Q: What does DFT-PBEsol give for K2ZnO2 in I4/mmm?
A: The bulk modulus B is 33 GPa.

Task: estimate the EAM (force field) result for PtCu2Al in F-43m.
Answer: volume per atom 12.8 Å³/atom

Task: estimate the r2SCAN+U result for FeSn(BO3)2 in P-1.
Answer: high-frequency edge of the phonon DOS 1388 1/cm, highest zone-center longitudinal optical phonon frequency 1388 1/cm, phonon band centre 535 1/cm, Debye temperature θ_D from the average phonon frequency 1027 K, width of the widest forbidden frequency range between phonon bands 269 1/cm and ZPE 99.6 meV/atom

Task: estimate the DFT-r2SCAN result for YCoAl in P-62m.
Answer: V_zz(Y) 2.71 ×10²¹ V/m², asymmetry parameter of the electric field gradient at Y 0.58, V_zz(Al) 0.94 ×10²¹ V/m², asymmetry parameter of the electric field gradient at Al 0.05, magnitude of C_Q(Al) 3.33 MHz and highest-frequency Al NQR line 0.997 MHz